Calculated properties

CoIn2Ga6 (space group Fm-3m) by r2SCAN → unit cell volume (36 atoms) 668.9 Å³, volume per atom 18.58 Å³
ZrGeSi4N8 (space group Pm, No. 6) by PET-OMat-S (machine-learned potential) → unit cell volume (14 atoms) 168.4 Å³
intermetallic Cu2Al (space group P2_1/m, No. 11) by PET-OMAD-S (machine-learned potential) → volume of the conventional unit cell 74.37 Å³, number of formula units Z 2
intermetallic W3Ti (space group Pmm2, No. 25) by r²SCAN+rVV10+SOC → unit cell volume 128.1 Å³, number of atoms in the cell 8
AlSiS3 (space group P-31m, No. 162) by PET-OMat-S+D3(BJ) (machine-learned potential) → conventional cell volume 192.3 Å³, number of atoms in the cell 10, volume per atom 19.23 Å³
Bi4O2S2TeSe (space group Cm, No. 8) by HSE06+D3(BJ) → cell volume 469.8 Å³, number of atoms in the cell 20
Zr3STe5 (space group P3m1) by rVV10 → unit cell volume 269.8 Å³, number of formula units Z 1
L21 AlRu2Ti by LDA → volume of the conventional unit cell 213.8 Å³, number of atoms in the cell 16
CrPd5P (chromium palladium phosphide) (space group P4/mmm, No. 123) by LDA → cell volume V (7 atoms) 98.58 Å³
HfVMo2N2 (hafnium vanadium molybdenum nitride) (space group Amm2, No. 38) by PBEsol → unit-cell volume 148.3 Å³, number of atoms in the cell 12
cubic perovskite potassium zinc fluoride by PBEsol → unit cell volume (Z = 1) 66.55 Å³
PbSb2O6-type strontium metaantimonate (space group P-31m, No. 162) by PBE → unit cell volume (Z = 1) 134.8 Å³, volume per atom 14.98 Å³
MoCr2Si6 (space group C222) by PET-OMAD-S (machine-learned potential) → cell volume V 219.4 Å³, number of formula units Z 2, volume per atom 12.19 Å³
In3Ta3O12B2 (space group P31m, No. 157) by r²SCAN+rVV10 → unit cell volume (20 atoms) 266.2 Å³
wurtzite aluminum nitride by PW91 → volume of the conventional unit cell 42.69 Å³, number of formula units Z 2, volume per atom 10.67 Å³
CdAg2GeS4 (space group I-42m, No. 121) by HSE06 → unit cell volume (Z = 2) 371.6 Å³, volume per atom 23.22 Å³
BaAgO2 (barium silver oxide) (space group P4/mmm, No. 123) by HSE06 → conventional cell volume 66.82 Å³, number of atoms in the cell 4
CoZrP2 (space group P4/nmm) by MACE-MPA-0 (machine-learned potential) → cell volume (Z = 2) 113.7 Å³
In5GaN6 (indium gallium nitride) (space group P31m, No. 157) by GFN1-xTB (tight binding) → unit-cell volume (Z = 1) 198.2 Å³
LiRu3Si2 (space group P6/mmm) by PBEsol → unit-cell volume (Z = 1) 92.06 Å³, volume per atom 15.34 Å³
Pb4SSe2Te (space group R3m, No. 160) by PET-MAD-S 1.6 (machine-learned potential) → cell volume V (hexagonal axes) 724.6 Å³, number of formula units Z 3, volume per atom 30.19 Å³
KLi6PO6 (space group R-3m) by r2SCAN → cell volume (hexagonal axes, Z = 3) 361.1 Å³
Ba2TiSnO6 (barium titanium tin oxide) (space group P4/mmm, No. 123) by SevenNet-l3i5 (machine-learned potential) → volume of the conventional unit cell (10 atoms) 139.0 Å³, volume per atom 13.90 Å³
KH3PO4Cl (space group P6_3mc, No. 186) by r²SCAN+rVV10 → unit-cell volume (Z = 2) 251.0 Å³
cubic perovskite NiLaO3 by AM05+U → unit cell volume (5 atoms) 52.88 Å³, volume per atom 10.58 Å³
LaTeBr (space group P4/nmm, No. 129) by r2SCAN → unit cell volume (Z = 2) 186.0 Å³
Na2Ag2TeSe (space group P4mm) by PET-MAD-S 1.6 (machine-learned potential) → unit cell volume 142.5 Å³, number of formula units Z 1
K2AgTaSe4 (potassium silver tantalum selenide) (space group Fddd, No. 70) by r²SCAN+rVV10 → unit cell volume 1948 Å³, number of formula units Z 8
CdZnO2 (cadmium zinc oxide) (space group P-4m2, No. 115) by SevenNet-0 (machine-learned potential) → unit cell volume 58.34 Å³, number of formula units Z 1
ZrV6N7 (space group R-3) by GFN1-xTB (tight binding) → unit-cell volume (hexagonal axes, Z = 3) 353.5 Å³
La2OTe2 (space group Ibam, No. 72) by r²SCAN+D3(BJ)-ATM → unit-cell volume (Z = 4) 562.5 Å³, volume per atom 28.13 Å³
Sn5PbSi4Ge2 (space group P1) by r2SCAN → volume of the unit cell 335.3 Å³, number of atoms in the cell 12